Calculated properties

Task: estimate the DFT-r2SCAN result for ScTcC2 (space group R-3m).
Answer: net moment per formula unit 0.00 μB

Q: What does r2SCAN+rVV10 give for K2Pd3S4 (space group #69)?
A: The net moment per formula unit is 0.00 μB.

Q: What does r2SCAN+SOC give for PuZn2 (space group #191) (remark: another spin order may be lower)?
A: The net moment per formula unit is 5.23 μB.

Q: What does DFT-r2SCAN give for NbO2F (space group Pc)?
A: The magnetic moment per formula unit is 0.00 μB.

Q: What does r2SCAN+rVV10 give for SnMo2O7 (space group #52)?
A: The magnetic moment per formula unit is 0.34 μB.

Task: estimate the DFT-r2SCAN result for LaRhCd3 (space group #62).
Answer: magnetic moment per formula unit 0.00 μB

Q: What does DFT-r2SCAN give for CrGa (space group #4)?
A: The net magnetic moment is 0.00 μB per formula unit.

Q: What does DFT-HSE06 give for Li2CdGeS4 (space group #31)?
A: The net magnetic moment per formula unit is 0.00 μB.

Task: estimate the DFT-HSE06 result for Sc2SeS2 (space group Immm).
Answer: magnetic moment 0.00 μB/formula unit

Task: estimate the DFT-r2SCAN result for Ti2ReRu (space group #123).
Answer: magnetic moment 0.00 μB/formula unit

Task: estimate the DFT-r2SCAN result for TiMnCu (space group #129).
Answer: net moment per formula unit 0.00 μB

Task: estimate the DFT-r2SCAN result for Fe4Rh2Pd3 (space group #164).
Answer: magnetic moment per formula unit 16.24 μB